Calculated properties

LiTaSiO5 (P21/c) was studied in r2SCAN, where its energy separation ΔE to the next valence band equals 0.00 eV.
BaPd2SnSb (barium palladium tin antimonide) (P21/m) was studied in r2SCAN, where its width of the hyperbolic frequency range equals 0.00 eV and its avg. Im ε_inter for λ from 800 to 2500 nm equals 27.
Within r2SCAN+rVV10, tetragonal SrMoO4(001) covered by cubic SrTe(100) is found to have a work per unit area to separate the interface into two free surfaces of 0.46 J m⁻², a d_min (film–substrate) of 2.58 Å and a dipole-induced potential shift at the interface of 0.19 eV.
Within r2SCAN, potassium electro-sodalite (K4Al3Si3O12) is found to have an E_form of -2.88 eV per atom.